First-principles data

## melt-quenched amorphous boron-carbon (15 at.% B and 85 at.% C, 3.274 g/cm3)
r2SCAN+rVV10 results
remark: a learned potential made the glass; the glass is under strong stress; this method failed its lab check; its conductivities tend to be low
κAF(100 K): 0.450 W m-1 K-1
κAF(150 K): 0.924 W m-1 K-1
κAF(200 K): 1.44 W m-1 K-1
κAF(250 K): 1.93 W m-1 K-1
κAF(400 K): 3.03 W m-1 K-1
κAF(500 K): 3.47 W m-1 K-1

## melt-quenched amorphous Zr/La-doped HfO₂ (10 cation % Zr and 8 cation % La)
r2SCAN+rVV10 results
remark: a learned potential made the glass; this method failed its lab check; its conductivities tend to be low
κAF(600 K): 1.00 W m-1 K-1

## amorphous Ba37Zr32La31 oxide
r2SCAN+rVV10 results
remark: a learned potential made the glass; this method failed its lab check; its conductivities tend to be low
κAF(100 K): 0.363 W m-1 K-1
κAF(150 K): 0.469 W m-1 K-1
κAF(200 K): 0.540 W m-1 K-1
κAF(250 K): 0.587 W m-1 K-1
κAF(400 K): 0.657 W m-1 K-1
κAF(500 K): 0.676 W m-1 K-1

## amorphous Al48Zr31La21 oxynitride with 13% N
r2SCAN+rVV10 results
remark: a learned potential made the glass; this method failed its lab check; its conductivities tend to be low
κAF(600 K): 1.08 W m-1 K-1